hexagonal ditantalum nitride (space group P-31m) / r2SCAN+rVV10 / lowest plasma frequency of any direction 3.27 eV / highest plasma frequency of any direction 5.19 eV / plasma frequency along a 3.27 eV / plasma frequency along b 3.27 eV / plasma frequency along c 5.19 eV / root-mean-square Fermi velocity 5.30 10⁵ m/s
AlHf3C (space group Cmcm) / r2SCAN / lowest plasma frequency of any direction 2.44 eV / highest plasma frequency of any direction 5.74 eV / plasma frequency along a 5.74 eV / plasma frequency along b 2.44 eV / plasma frequency along c 3.54 eV / root-mean-square Fermi velocity 4.86 10⁵ m/s
Lu2Sc4SiS5 (space group C2/m) / r2SCAN / lowest plasma frequency of any direction 4.32 eV / highest plasma frequency of any direction 4.85 eV / plasma frequency along a 4.70 eV / plasma frequency along b 4.32 eV / plasma frequency along c 4.65 eV / root-mean-square Fermi velocity 6.20 10⁵ m/s